DFT results

Q: What does r2SCAN+U give for Li2Fe4O7 (space group P21, monoclinic)?
A: The unit cell volume is 322.9 Å³ and the number of formula units Z is 2.

Q: What does GGA-PBEsol give for HfCrN2 (space group P-6m2)?
A: The unit cell volume is 39.85 Å³ and the number of atoms in the cell is 4.

Q: What does r²SCAN give for YScRuIn (space group P4mm, tetragonal)?
A: The unit cell volume is 84.84 Å³, the number of atoms in the cell is 4 and the volume per atom is 21.21 Å³.

Q: What does GGA-PBEsol give for Cu2SeS (space group I-42d, tetragonal)?
A: The unit cell volume is 290.7 Å³ and the number of formula units Z is 4.

Task: estimate the HSE12s result for LaCo2Pt3 (space group Cmmm, orthorhombic).
Answer: unit cell volume 218.4 Å³ and number of atoms in the cell 12

Task: estimate the r2SCAN+rVV10 result for PoCl (space group C2/m, monoclinic).
Answer: unit cell volume 489.1 Å³, number of atoms in the cell 16 and volume per atom 30.57 Å³

Q: What does GFN1-xTB (tight binding) give for In3Al2NP4 (space group R3m, rhombohedral)?
A: The unit cell volume (hexagonal axes) is 669.2 Å³ and the number of formula units Z is 3.

Q: What does r2SCAN+U give for MnCrO2(OH)2 (space group P21/c, monoclinic)?
A: The unit cell volume (Z = 2) is 128.0 Å³.

Q: What does PET-OMAD-S (machine-learned potential) give for CoNiSi2 (space group Pmc21, orthorhombic)?
A: The unit cell volume (Z = 2) is 92.65 Å³.

Task: estimate the GGA-PBEsol result for PdSn (space group P63/mmc, hexagonal).
Answer: unit cell volume (4 atoms) 78.96 Å³

Task: estimate the GGA-PBEsol result for rhombohedral elemental bismuth.
Answer: unit cell volume (hexagonal axes) 206.5 Å³, number of atoms in the cell 6 and volume per atom 34.42 Å³

Task: estimate the MACE-MPA-0 (machine-learned potential) result for HfCoPtSi2 (space group I-4m2, tetragonal).
Answer: unit cell volume 145.5 Å³ and number of atoms in the cell 10

Q: What does r²SCAN give for Sc5Ta2N5 (space group I4/mmm, tetragonal)?
A: The unit cell volume is 307.0 Å³, the number of atoms in the cell is 24 and the volume per atom is 12.79 Å³.

Task: estimate the GGA-PBEsol result for Mg4N (space group Pm-3m, cubic).
Answer: unit cell volume 84.23 Å³, number of formula units Z 1 and volume per atom 16.85 Å³

Q: What does PBEsol, at 300 K with vibrations, on the crystal relaxed again in that give for L12 trinickel aluminide?
A: The unit cell volume is 44.12 Å³ and the number of formula units Z is 1.

Task: estimate the r²SCAN result for SrRu2GeP (space group I4mm, tetragonal).
Answer: unit cell volume 184.6 Å³ and number of atoms in the cell 10